Computed values

InGaAl2N4 in P3m1 by SevenNet-0 (machine-learned potential) -> unit cell volume 195.5 Å³, number of formula units Z 2, volume per atom 12.22 Å³
In4NPAs2 in No. 115 by GFN1-xTB (tight binding) -> unit cell volume 193.7 Å³, number of atoms in the cell 8, volume per atom 24.21 Å³